DFT results

Calculations on the Mössbauer signal from 99Ru nuclei in orthorhombic Al<sub>3</sub>RhRu<sub>2</sub> (space group #65) with r²SCAN yield an isomer shift against Ru metal (Ru) of -0.42 mm/s, a quadrupole coupling (Ru) of -0.18 mm/s, a field gradient Vzz (Ru) of -2.28 ×10²¹ V/m² and a field gradient's asymmetry (Ru) of 0.12.

With GGA-PBEsol, we obtain for hexagonal AlRbPH (space group #186) an elastic constant C33 of 56.98 GPa, an elastic constant C44 of 25.57 GPa, a Poisson's ratio (Hill average) of 0.237, a longitudinal speed of sound in a polycrystal of 5.189 km/s, a transverse speed of sound in a polycrystal of 3.048 km/s and an elastic Debye temperature of 362.6 K.